Cs5Rb2Au5 (space group C2/m); r²SCAN; energy above the convex hull 51 meV/atom; atomization energy per atom 2.10 eV/atom; D(E_F) 0.63 per eV per atom; bare Sommerfeld coefficient 17.9 mJ/(mol K²); mass density 5.12 g/cm3; formation energy with SOC -0.218 eV/atom
Zr₄Zn₂O (space group C2/m); r²SCAN; lattice vibrational entropy at 50 K 19.6 J/(mol K); lattice vibrational entropy at 100 K 70.7 J/(mol K); lattice vibrational entropy at 200 K 159.6 J/(mol K); lattice vibrational entropy at 298 K 221.9 J/(mol K); lattice vibrational entropy at 600 K 338.1 J/(mol K); lattice vibrational entropy at 1000 K 426.3 J/(mol K)
Mo₃Cr₅ (space group Cmmm); r²SCAN; energy above the convex hull 152 meV/atom; atomization energy per atom 4.14 eV/atom; D(E_F) 0.29 per eV per atom; bare Sommerfeld coefficient 5.44 mJ/(mol K²); mass density 8.36 g/cm3
BaCaFe₄O₈ (space group P3̄1m); r²SCAN+U; lattice vibrational entropy at 50 K 27 J/(mol K); lattice vibrational entropy at 100 K 88 J/(mol K); lattice vibrational entropy at 200 K 211 J/(mol K); lattice vibrational entropy at 298 K 312 J/(mol K); lattice vibrational entropy at 600 K 524 J/(mol K); lattice vibrational entropy at 1000 K 694 J/(mol K)
Ce(HCO₂)₃ (space group R3m); r²SCAN+U; lattice vibrational entropy at 50 K 16 J/(mol K); lattice vibrational entropy at 100 K 61 J/(mol K); lattice vibrational entropy at 200 K 150 J/(mol K); lattice vibrational entropy at 298 K 214 J/(mol K); lattice vibrational entropy at 600 K 358 J/(mol K); lattice vibrational entropy at 1000 K 489 J/(mol K)
Ba₄NiAgO₈ (space group Cmmm); PBEsol+DMFT; Sommerfeld parameter γ 3.84 mJ/(mol K²)
TaNb₂MoC₄ (space group Cm); PBEsol+DMFT; Sommerfeld parameter γ 5.320 mJ/(mol K²)
Sc₄AuSnO (space group Cmcm); r²SCAN; energy above the convex hull 77 meV/atom; atomization energy per atom 5.09 eV/atom; D(E_F) 0.60 per eV per atom; bare Sommerfeld coefficient 9.94 mJ/(mol K²); mass density 6.26 g/cm3; formation energy with SOC -1.448 eV/atom
NiAu₅Ga₄ (space group C2/m); r²SCAN; energy above the convex hull 30 meV/atom; atomization energy per atom 3.51 eV/atom; D(E_F) 0.35 per eV per atom; bare Sommerfeld coefficient 8.2 mJ/(mol K²); mass density 12.6 g/cm3; formation energy with SOC -0.200 eV/atom
Cu₂RhO₂(SeO₄) (space group C2/c); r²SCAN; energy above the convex hull 135 meV/atom; atomization energy per atom 3.98 eV/atom; D(E_F) 0.45 per eV per atom; bare Sommerfeld coefficient 10.6 mJ/(mol K²); mass density 6.07 g/cm3
a-W₇C₃; r²SCAN (remark: a learned potential made the glass); phonon entropy at 300 K 3.39 k_B per atom; zero-point energy 50.8 meV/atom
Rh2IrAl (space group I4/mmm); r²SCAN; energy above the convex hull 90 meV/atom; atomization energy per atom 5.91 eV/atom; D(E_F) 0.46 per eV per atom; bare Sommerfeld coefficient 4.36 mJ/(mol K²); mass density 12.82 g/cm3; formation energy with SOC -0.512 eV/atom
Nb₃Sb₂S₆ (space group P6₃/mcm); r²SCAN; energy above the convex hull 20 meV/atom; atomization energy per atom 4.82 eV/atom; D(E_F) 0.38 per eV per atom; bare Sommerfeld coefficient 10.0 mJ/(mol K²); mass density 4.85 g/cm3; formation energy with SOC -0.995 eV/atom
YPdAgAu (space group F-43m); r²SCAN; energy above the convex hull 84 meV/atom; atomization energy per atom 4.25 eV/atom; D(E_F) 0.37 per eV per atom; bare Sommerfeld coefficient 3.48 mJ/(mol K²); mass density 10.73 g/cm3; formation energy with SOC -0.619 eV/atom
Nb₂W₈Mo (space group C2/m); r²SCAN; energy above the convex hull 21 meV/atom; atomization energy per atom 7.52 eV/atom; D(E_F) 0.39 per eV per atom; bare Sommerfeld coefficient 10.0 mJ/(mol K²); mass density 16.34 g/cm3; formation energy with SOC -0.032 eV/atom
Hg2CdS3 (space group Cc); r²SCAN+rVV10, harmonic, at constant volume; isochoric heat capacity at 298 K from r2SCAN harmonic lattice dynamics 139.8 J/(mol K)
Ag₂CrO₄ (space group Fd3̄m); r²SCAN; lattice vibrational entropy at 50 K 31.5 J/(mol K); lattice vibrational entropy at 100 K 77.7 J/(mol K); lattice vibrational entropy at 200 K 149.1 J/(mol K); lattice vibrational entropy at 298 K 201.6 J/(mol K); lattice vibrational entropy at 600 K 308.0 J/(mol K); lattice vibrational entropy at 1000 K 392.7 J/(mol K); vs experimental value: Ag2CrO4 (Pnma): standard entropy = 217.6 J/(mol K) (298 K)
ScTe5 (space group Cmcm); r²SCAN+rVV10, harmonic, at constant volume; isochoric heat capacity at 298 K from r2SCAN harmonic lattice dynamics 145.2 J/(mol K)
Zr₂TiNi₄As₄ (space group Pm); r²SCAN; energy above the convex hull 28 meV/atom; atomization energy per atom 5.02 eV/atom; D(E_F) 0.19 per eV per atom; bare Sommerfeld coefficient 5.0 mJ/(mol K²); mass density 7.44 g/cm3
VPt₂Au (space group P4/mmm); r²SCAN; energy above the convex hull 49 meV/atom; atomization energy per atom 5.28 eV/atom; D(E_F) 0.72 per eV per atom; bare Sommerfeld coefficient 6.80 mJ/(mol K²); mass density 17.22 g/cm3; formation energy with SOC -0.399 eV/atom
CuMgCdInSe₄ (space group I4̄); r²SCAN+rVV10, harmonic, at constant volume; isochoric heat capacity at 298 K from r2SCAN harmonic lattice dynamics 189.6 J/(mol K)
LaTa₇O₁₉ (space group P6̄c2); r²SCAN; lattice vibrational entropy at 50 K 46 J/(mol K); lattice vibrational entropy at 100 K 140 J/(mol K); lattice vibrational entropy at 200 K 351 J/(mol K); lattice vibrational entropy at 298 K 532 J/(mol K); lattice vibrational entropy at 600 K 932 J/(mol K); lattice vibrational entropy at 1000 K 1256 J/(mol K)
Y₃Ni₄Ga₄ (space group Immm); r²SCAN; energy above the convex hull 57 meV/atom; atomization energy per atom 4.43 eV/atom; D(E_F) 0.66 per eV per atom; bare Sommerfeld coefficient 17.1 mJ/(mol K²); mass density 6.72 g/cm3
La₂PdAg (space group P2₁/m); r²SCAN; energy above the convex hull 17 meV/atom; atomization energy per atom 4.25 eV/atom; D(E_F) 0.92 per eV per atom; bare Sommerfeld coefficient 8.68 mJ/(mol K²); mass density 7.52 g/cm3
Sr₂PdCu₃Ga₄ (space group P4̄m2); r²SCAN; energy above the convex hull 51 meV/atom; atomization energy per atom 3.49 eV/atom; D(E_F) 0.49 per eV per atom; bare Sommerfeld coefficient 11.5 mJ/(mol K²); mass density 6.55 g/cm3
Co₄Ni (space group Immm); PBEsol+DMFT; Sommerfeld parameter γ 67.80 mJ/(mol K²)
SrLa₃Co₈P₈ (space group P4/mmm); r²SCAN; energy above the convex hull 2 meV/atom; atomization energy per atom 4.89 eV/atom; D(E_F) 0.54 per eV per atom; bare Sommerfeld coefficient 25.6 mJ/(mol K²); mass density 6.32 g/cm3
Ca₂N (space group R3̄m); r²SCAN+rVV10; energy above the convex hull 0.0 meV/atom; atomization energy per atom 4.01 eV/atom; D(E_F) 0.27 per eV per atom; bare Sommerfeld coefficient 1.89 mJ/(mol K²); mass density 2.20 g/cm3
Ba2Rh3 (space group Cmce); r²SCAN; atomization energy per atom 4.28 eV/atom; D(E_F) 0.58 per eV per atom; bare Sommerfeld coefficient 6.85 mJ/(mol K²); mass density 7.94 g/cm3
MgY₂Ni₂ (space group Immm), pressure: 1.5 GPa; PBEsol+DMFT; Sommerfeld parameter γ 9.820 mJ/(mol K²)
WMoSSe₂Te (space group P3m1); PBEsol+DMFT; Sommerfeld parameter γ 1.398 mJ/(mol K²)
amorphous zirconium-copper-aluminum (54 at.% Zr, 28 at.% Cu and 18 at.% Al); r²SCAN (remark: a learned potential made the glass); phonon entropy at 300 K 4.21 k_B per atom; zero-point energy 30.2 meV/atom